Simulation summary

When GaAl3O6 (P-1) is calculated with r2SCAN, the mean linear thermal expansion (1300 K) is 7.3 ppm/K. We ran r2SCAN+U on NiSnF₆ (R-3) and found that its mean linear thermal expansion (100 K) is 12.2 ppm/K, its mean linear thermal expansion (200 K) is 20.0 ppm/K, its mean linear thermal expansion (300 K) is 23.0 ppm/K, its mean linear thermal expansion (400 K) is 25.0 ppm/K and its mean linear thermal expansion (500 K) is 25.0 ppm/K. We ran r2SCAN on V₃B₂ (P4/mbm) and found that its mean linear thermal expansion (1000 K) is 7.3 ppm/K and its mean linear thermal expansion (1300 K) is 7.5 ppm/K. We ran r2SCAN+rVV10 on Ca2Bi (I4/mmm) and found that its mean linear thermal expansion (100 K) is 14.0 ppm/K, its mean linear thermal expansion (200 K) is 16.7 ppm/K, its mean linear thermal expansion (300 K) is 17.3 ppm/K, its mean linear thermal expansion (400 K) is 17.5 ppm/K, its mean linear thermal expansion (500 K) is 17.5 ppm/K and its mean linear thermal expansion (700 K) is 17.6 ppm/K. When chalcopyrite copper aluminum disulfide is calculated with r2SCAN, the mean linear thermal expansion (100 K) is 3.5 ppm/K, the mean linear thermal expansion (200 K) is 6.9 ppm/K, the mean linear thermal expansion (300 K) is 8.3 ppm/K, the mean linear thermal expansion (400 K) is 8.9 ppm/K, the mean linear thermal expansion (500 K) is 9.2 ppm/K and the mean linear thermal expansion (700 K) is 9.5 ppm/K.